Simulation summary

crystal & symmetry & case & method & remark & result \\
\hline
AgCu$_{2}$ & I4/mmm, tetragonal & neutral antisite Ag on the Cu sublattice, 27 atoms/cell & PBEsol & - & density of electronic states g(E) within roughly 0.4 eV on either side of the Fermi level 0.285 states/eV per atom \\
V3WSi2C6 & P3m1 & on the lattice of Nb3WSi2C6 & BEEF-vdW & - & density of electronic states g(E) within roughly 0.4 eV on either side of the Fermi level 0.647 states/eV per atom \\
SrMg$_{6}$Al$_{2}$ & P4/mmm, tetragonal & neutral Mg-site vacancy (site 1 of 3), 72 atoms/cell & PBEsol & - & density of electronic states g(E) within roughly 0.4 eV on either side of the Fermi level 0.464 states/eV per atom \\
PuNi$_{3}$ & R$\bar{3}$m, rhombohedral & Ni-site Au (site 1 of 3), with 11.1% gold & PBEsol & - & density of electronic states g(E) within roughly 0.4 eV on either side of the Fermi level 2.121 states/eV per atom; spin polarization ratio near the Fermi energy 70.85 %; net spin magnetic moment per cell 14.41 Bohr magnetons; maximum spin magnetic moment on a single atom 4.618 Bohr magnetons \\
BaSr2ZrAl2O9 & P-3m1 & -1% biaxial strain in the (0001) plane & MS1 & - & density of electronic states g(E) within roughly 0.4 eV on either side of the Fermi level 0.598 states/eV per atom \\
Fe$_{3}$Ir$_{3}$Co$_{8}$ & Cmmm, orthorhombic & +3% uniaxial deformation along [010], cell otherwise fixed & r2SCAN & - & density of electronic states g(E) within roughly 0.4 eV on either side of the Fermi level 0.724 states/eV per atom; spin polarization ratio near the Fermi energy -47.23 %; maximum spin magnetic moment on a single atom 3.181 Bohr magnetons; strain energy 8.956 meV per atom; stress along the uniaxial loading direction (positive for tension) 7.729 GPa \\
AgAuTl$_{2}$Te$_{8}$ & P$\bar{1}$, triclinic & - & HISS & - & density of electronic states g(E) within roughly 0.4 eV on either side of the Fermi level 0.289 states/eV per atom \\
Hf$_{6}$VSb$_{2}$ & P31m, trigonal & - & r²SCAN+rVV10 & - & density of electronic states g(E) within roughly 0.4 eV on either side of the Fermi level 0.719 states/eV per atom \\
A15 Mo3Ge & Pm-3n & - & optB88-vdW & - & density of electronic states g(E) within roughly 0.4 eV on either side of the Fermi level 0.505 states/eV per atom \\
W$_{2}$Ti$_{4}$C$_{5}$Si & P3m1, trigonal & - & HSE06 & - & density of electronic states g(E) within roughly 0.4 eV on either side of the Fermi level 0.366 states/eV per atom \\
Al$_{2}$In$_{4}$N$_{3}$As$_{3}$ & Amm2, orthorhombic & - & rVV10 & - & density of electronic states g(E) within roughly 0.4 eV on either side of the Fermi level 0.218 states/eV per atom \\
CaAg$_{2}$GeSi & I4mm, tetragonal & neutral antisite Si on the Ge sublattice, 25 atoms/cell & r²SCAN+SOC & - & density of electronic states g(E) within roughly 0.4 eV on either side of the Fermi level 0.297 states/eV per atom \\
Ti4ZnCoN2 & Amm2 & - & HSE06 & - & density of electronic states g(E) within roughly 0.4 eV on either side of the Fermi level 0.413 states/eV per atom; frequency of the highest optical mode at Γ in the computed cell 626.1 1/cm \\
Co$_{3}$Pd & P4/mmm, tetragonal & neutral O at an interstitial site, 32 atoms/cell & r2SCAN & - & density of electronic states g(E) within roughly 0.4 eV on either side of the Fermi level 0.773 states/eV per atom; spin polarization ratio near the Fermi energy -64.29 %; net spin magnetic moment per cell 48.26 Bohr magnetons; maximum spin magnetic moment on a single atom 2.070 Bohr magnetons \\
ScHf2Pt9 & P4/mmm & - & r2SCAN & doubtful & density of electronic states g(E) within roughly 0.4 eV on either side of the Fermi level 0.356 states/eV per atom \\
MgIn$_{3}$ & Fmmm, orthorhombic & - & LDA & - & density of electronic states g(E) within roughly 0.4 eV on either side of the Fermi level 0.414 states/eV per atom \\
HfV$_{3}$ & P4/nmm, tetragonal & - & MN15-L & - & density of electronic states g(E) within roughly 0.4 eV on either side of the Fermi level 1.415 states/eV per atom \\
MnCd$_{3}$O$_{4}$ & Pmmm, orthorhombic & - & AM05 & - & density of electronic states g(E) within roughly 0.4 eV on either side of the Fermi level 0.116 states/eV per atom; maximum spin magnetic moment on a single atom 4.334 Bohr magnetons \\
Y$_{4}$CuIn & P2$_{1}$/m, monoclinic & Y-site Sr (12-fold site), substitution level 1/16 & HSEsol & - & density of electronic states g(E) within roughly 0.4 eV on either side of the Fermi level 0.626 states/eV per atom \\
Ti2WMoTe8 & Pmm2 & neutral Li interstitial, 24-atom cell & rVV10 & - & density of electronic states g(E) within roughly 0.4 eV on either side of the Fermi level 0.662 states/eV per atom \\
Sc2Pd2Ge3 & Cmcm & - & r2SCAN & - & density of electronic states g(E) within roughly 0.4 eV on either side of the Fermi level 0.439 states/eV per atom \\
MoGa2 & P6222 & -1.5% biaxial strain in the (0001) plane & PBEsol & - & density of electronic states g(E) within roughly 0.4 eV on either side of the Fermi level 0.467 states/eV per atom; strain energy 8.506 meV per atom; mean in-plane normal stress in the tension-positive convention -5.145 GPa \\
HfWO$_{4}$ & I4$_{1}$md, tetragonal & - & PBEsol & - & density of electronic states g(E) within roughly 0.4 eV on either side of the Fermi level 0.374 states/eV per atom; shear modulus (VRH average) 90.13 GPa; Young's modulus (Voigt–Reuss–Hill average) 241.8 GPa; stiffness matrix element C11 495.4 GPa; stiffness matrix element C12 70.14 GPa; stiffness matrix element C13 196.0 GPa \\
ordered Hf$_{1.5}$Ti$_{0.5}$Pt$_{3}$ & Amm2, orthorhombic & - & optPBE-vdW & - & density of electronic states g(E) within roughly 0.4 eV on either side of the Fermi level 0.541 states/eV per atom \\